Simulation summary

Within r2SCAN, NbRhIn in P6₃/mmc is found to have an unscreened Drude plasma frequency ħω_p of 4.66 eV, an unscreened plasma energy (minimum over polarisation directions) of 3.61 eV, a first (lowest) plasmon energy of 13.18 eV, a −Re(ε)/Im(ε) at a wavelength of 633 nm of 0.04, a percentage of solar radiation absorbed by an opaque slab of 38 % and a T_vis of a 10 nm film of 17 %.